{"compound": "ordered Hf0.5Zr0.5N", "space_group": "P4/mmm", "system": "partner: Al(111), face: (0 0 1)", "method": "r2SCAN", "work of adhesion Wad on Al(111) (r2SCAN) [J/m^2]": 1.34}